When Na2LiPaS4 [P2/m] is calculated with r²SCAN, the principal component of the electric field gradient at the lithium site is -0.026 ×10²¹ V/m², the Li-site field-gradient asymmetry parameter is 0.77, the Li quadrupolar coupling constant C_Q (absolute value) is 0.025 MHz, the highest Li NQR frequency is 0.014 MHz, the principal component of the electric field gradient at the protactinium site is 24.1 ×10²¹ V/m² and the Pa-site field-gradient asymmetry parameter is 0.92.